BiFeB2O6 (space group No. 148) / HISS (remark: not the ground state) / hole effective mass (harmonic mean over directions): 1.292 m0 / G_VRH: 73.24 GPa / Young's modulus E in the Hill approximation: 192.5 GPa / single-crystal elastic constant C11: 340.0 GPa / single-crystal elastic constant C12: 137.5 GPa / single-crystal elastic constant C13: 119.9 GPa
Cs2H2Te (space group No. 15), +1% biaxial strain in the (010) plane / DFT (PBEsol) (remark: doubtful) / hole effective mass (harmonic mean over directions): 1.831 m0